Computed values

Li6UO6 (R-3m), 300 K / r2SCAN / lattice thermal conductivity along the a axis within a single 100 nm grain: 7.0 W/m·K / lattice contribution to the thermal conductivity along b within one grain of size 100 nm: 7.0 W/m·K / c-axis lattice thermal conductivity of a single 100 nm grain: 6.4 W/m·K
Co3Cr4(PO4)6 (P-1), at 300 K / r2SCAN+U / lattice thermal conductivity along the a axis within a single 100 nm grain: 4.5 W/m·K / lattice contribution to the thermal conductivity along b within one grain of size 100 nm: 3.7 W/m·K / c-axis lattice thermal conductivity of a single 100 nm grain: 3.8 W/m·K
CrTiWO6 (P42nm), at 600 K / r2SCAN+U / lattice thermal conductivity along the a axis within a single 100 nm grain: 3.5 W/m·K / lattice contribution to the thermal conductivity along b within one grain of size 100 nm: 3.5 W/m·K / c-axis lattice thermal conductivity of a single 100 nm grain: 3.4 W/m·K
YCo3O6 (C2/m), at 600 K / r2SCAN+U / lattice thermal conductivity along the a axis within a single 100 nm grain: 16 W/m·K / lattice contribution to the thermal conductivity along b within one grain of size 100 nm: 13 W/m·K / c-axis lattice thermal conductivity of a single 100 nm grain: 5.6 W/m·K
Na2MnTe2 (Ibam), 300 K / r2SCAN+rVV10 / lattice thermal conductivity along the a axis within a single 100 nm grain: 1.1 W/m·K / lattice contribution to the thermal conductivity along b within one grain of size 100 nm: 0.51 W/m·K / c-axis lattice thermal conductivity of a single 100 nm grain: 1.2 W/m·K
SrZn2As2 (P-3m1), 300 K / r2SCAN / lattice thermal conductivity along the a axis within a single 100 nm grain: 4.0 W/m·K / lattice contribution to the thermal conductivity along b within one grain of size 100 nm: 4.0 W/m·K / c-axis lattice thermal conductivity of a single 100 nm grain: 2.0 W/m·K
Al2WO6 (P-31m), 600 K / r2SCAN / lattice thermal conductivity along the a axis within a single 100 nm grain: 7.1 W/m·K / lattice contribution to the thermal conductivity along b within one grain of size 100 nm: 7.1 W/m·K / c-axis lattice thermal conductivity of a single 100 nm grain: 7.7 W/m·K
Y2HfO5 (Pnma), 300 K / r2SCAN / lattice thermal conductivity along the a axis within a single 100 nm grain: 2.5 W/m·K / lattice contribution to the thermal conductivity along b within one grain of size 100 nm: 6.2 W/m·K / c-axis lattice thermal conductivity of a single 100 nm grain: 2.6 W/m·K
ZnBeTe2 (P-4m2), 600 K / r2SCAN+rVV10 / lattice thermal conductivity along the a axis within a single 100 nm grain: 5.9 W/m·K / lattice contribution to the thermal conductivity along b within one grain of size 100 nm: 5.9 W/m·K / c-axis lattice thermal conductivity of a single 100 nm grain: 4.4 W/m·K
MgSn2O3 (Pnma), at 600 K / r2SCAN / lattice thermal conductivity along the a axis within a single 100 nm grain: 1.2 W/m·K / lattice contribution to the thermal conductivity along b within one grain of size 100 nm: 2.6 W/m·K / c-axis lattice thermal conductivity of a single 100 nm grain: 1.4 W/m·K
BaMgP2O7 (P21/c), at 300 K / r2SCAN / lattice thermal conductivity along the a axis within a single 100 nm grain: 1.2 W/m·K / lattice contribution to the thermal conductivity along b within one grain of size 100 nm: 1.5 W/m·K
GaAsO4 (I41md), at 600 K / r2SCAN / lattice thermal conductivity along the a axis within a single 100 nm grain: 4.6 W/m·K / lattice contribution to the thermal conductivity along b within one grain of size 100 nm: 4.6 W/m·K / c-axis lattice thermal conductivity of a single 100 nm grain: 7.0 W/m·K